When Ti4VN5 (C2/m, no. 12) is calculated with r²SCAN (remark: metallic, and in good metals electrons carry most of the heat), the Pugh ratio (K/G) is 1.45, the vl is 9.95 km s⁻¹, the speed of sound (transverse waves) is 5.96 km s⁻¹, the average speed of sound is 6.59 km s⁻¹, the characteristic Debye temperature Θ is 930 K and the κ_min is 2.7 W m-1 K-1.
When Sr5Cu2Zn (I4/mcm) is calculated with r²SCAN (remark: metallic, and in good metals electrons carry most of the heat), the Pugh ratio (K/G) is 2.01, the vl is 3.15 km s⁻¹, the speed of sound (transverse waves) is 1.72 km s⁻¹, the average speed of sound is 1.92 km s⁻¹, the characteristic Debye temperature Θ is 177 K and the κ_min is 0.35 W m-1 K-1.
When Rb2KAlF6 (Fm-3m) is calculated with r²SCAN, the Pugh ratio (K/G) is 2.08, the vl is 4.54 km s⁻¹, the speed of sound (transverse waves) is 2.46 km s⁻¹, the average speed of sound is 2.74 km s⁻¹, the characteristic Debye temperature Θ is 323 K and the κ_min is 0.82 W m-1 K-1.
When AgZn2GaTe4 (I-42m, no. 121) is calculated with r2SCAN+rVV10, the Pugh ratio (K/G) is 2.41, the vl is 3.68 km s⁻¹, the speed of sound (transverse waves) is 1.91 km s⁻¹, the average speed of sound is 2.13 km s⁻¹, the characteristic Debye temperature Θ is 207 K and the κ_min is 0.44 W m-1 K-1.
We ran r²SCAN on Na2UW2O10 (P-1, no. 2) and found that its Pugh ratio (K/G) is 1.74, its vl is 4.01 km s⁻¹, its speed of sound (transverse waves) is 2.29 km s⁻¹, its average speed of sound is 2.54 km s⁻¹, its characteristic Debye temperature Θ is 317 K and its κ_min is 0.84 W m-1 K-1.
We ran r²SCAN on La5ScIn6 (Immm, no. 71) (remark: metallic, and in good metals electrons carry most of the heat) and found that its Pugh ratio (K/G) is 2.62, its vl is 3.45 km s⁻¹, its speed of sound (transverse waves) is 1.73 km s⁻¹, its average speed of sound is 1.95 km s⁻¹, its characteristic Debye temperature Θ is 188 K and its κ_min is 0.40 W m-1 K-1.
When Zr2MoO6 (P-1) is calculated with r2SCAN+U, the Pugh ratio (K/G) is 2.14, the vl is 7.83 km s⁻¹, the speed of sound (transverse waves) is 4.20 km s⁻¹, the average speed of sound is 4.69 km s⁻¹, the characteristic Debye temperature Θ is 622 K and the κ_min is 1.8 W m-1 K-1.
When Li2AgBi (F-43m, no. 216) is calculated with r²SCAN (remark: metallic, and in good metals electrons carry most of the heat), the Pugh ratio (K/G) is 2.50, the vl is 3.11 km s⁻¹, the speed of sound (transverse waves) is 1.59 km s⁻¹, the average speed of sound is 1.78 km s⁻¹, the characteristic Debye temperature Θ is 196 K and the κ_min is 0.48 W m-1 K-1.
When Y4GeBi2 (I-42d, no. 122) is calculated with r2SCAN+rVV10 (remark: metallic, and in good metals electrons carry most of the heat), the Pugh ratio (K/G) is 1.93, the vl is 3.93 km s⁻¹, the speed of sound (transverse waves) is 2.18 km s⁻¹, the average speed of sound is 2.42 km s⁻¹, the characteristic Debye temperature Θ is 238 K and the κ_min is 0.50 W m-1 K-1.
When MnRhTe (F-43m, no. 216) is calculated with r²SCAN (remark: metallic, and in good metals electrons carry most of the heat), the Pugh ratio (K/G) is 3.83, the vl is 4.34 km s⁻¹, the speed of sound (transverse waves) is 1.91 km s⁻¹, the average speed of sound is 2.16 km s⁻¹, the characteristic Debye temperature Θ is 239 K and the κ_min is 0.63 W m-1 K-1.
We ran r2SCAN+U on In2Nb6VCl18 (R-3) and found that its Pugh ratio (K/G) is 2.07, its vl is 3.62 km s⁻¹, its speed of sound (transverse waves) is 1.96 km s⁻¹, its average speed of sound is 2.19 km s⁻¹, its characteristic Debye temperature Θ is 230 K and its κ_min is 0.52 W m-1 K-1.
We ran r²SCAN on Ba4Mg3In2 (C2/m) (remark: metallic, and in good metals electrons carry most of the heat) and found that its Pugh ratio (K/G) is 1.74, its vl is 2.76 km s⁻¹, its speed of sound (transverse waves) is 1.58 km s⁻¹, its average speed of sound is 1.75 km s⁻¹, its characteristic Debye temperature Θ is 154 K and its κ_min is 0.29 W m-1 K-1.
When Zr3SiO (Cmcm, no. 63) is calculated with r²SCAN (remark: metallic, and in good metals electrons carry most of the heat), the Pugh ratio (K/G) is 1.75, the vl is 6.69 km s⁻¹, the speed of sound (transverse waves) is 3.81 km s⁻¹, the average speed of sound is 4.23 km s⁻¹, the characteristic Debye temperature Θ is 495 K and the κ_min is 1.2 W m-1 K-1.
When MoMnRh6 (P4/mmm, no. 123) is calculated with r²SCAN (remark: metallic, and in good metals electrons carry most of the heat), the Pugh ratio (K/G) is 1.70, the vl is 6.30 km s⁻¹, the speed of sound (transverse waves) is 3.62 km s⁻¹, the average speed of sound is 4.02 km s⁻¹, the characteristic Debye temperature Θ is 497 K and the κ_min is 1.3 W m-1 K-1.
We ran r²SCAN on CuV2Se2S2 (F-43m, no. 216) (remark: metallic, and in good metals electrons carry most of the heat) and found that its Pugh ratio (K/G) is 2.40, its vl is 5.31 km s⁻¹, its speed of sound (transverse waves) is 2.75 km s⁻¹, its average speed of sound is 3.08 km s⁻¹, its characteristic Debye temperature Θ is 347 K and its κ_min is 0.86 W m-1 K-1.
We ran r²SCAN on ScAuZnAl (F-43m) (remark: metallic, and in good metals electrons carry most of the heat) and found that its Pugh ratio (K/G) is 3.04, its vl is 4.45 km s⁻¹, its speed of sound (transverse waves) is 2.13 km s⁻¹, its average speed of sound is 2.39 km s⁻¹, its characteristic Debye temperature Θ is 278 K and its κ_min is 0.74 W m-1 K-1.